DFT results

Q: What does r2SCAN+rVV10 give for tetragonal La5GaTe4 [I4/m]?
A: The states at the Fermi level per eV per atom of its element (La 5d) is 0.60, the states at the Fermi level per eV per atom of its element (La 4f) is 0.11, the states at the Fermi level per eV per atom of its element (Ga 4s) is 0.004, the states at the Fermi level per eV per atom of its element (Ga 4p) is 0.35, the states at the Fermi level per eV per atom of its element (Te 5s) is 0.003 and the states at the Fermi level per eV per atom of its element (Te 5p) is 0.059.